DFT results

crystal & space group & functional & result \\
\hline
cubic Ba2GaO6Ta & #225 & HSE06 & conventional cell volume 521.6 Å³; number of formula units Z 4 \\
cubic Rh5Sr8 & #221 & r2SCAN & volume of the unit cell 381.3 Å³; number of atoms in the cell 13 \\
tetragonal Ba2Cl3CuKO2 & #123 & r2SCAN & volume of the unit cell (Z = 1) 208.5 Å³ \\
monoclinic Ni6Rh3Sc2Y & #12 & PET-OMat-S (machine-learned potential) & conventional cell volume (24 atoms) 337.8 Å³ \\